DFT results

scandium platinum germanide Sc<sub>4</sub>Pt<sub>7</sub>Ge<sub>6</sub> [Im-3m, No. 229] by r²SCAN -> total spin moment per formula unit 0.00 μB